* CmFePO in P4/nmm: DFT-r2SCAN Bader basin volume averaged over Cm sites 17.7 Å3, mean Fe Bader volume 11.8 Å3, mean P Bader volume 21.9 Å3, mean O Bader volume 11.9 Å3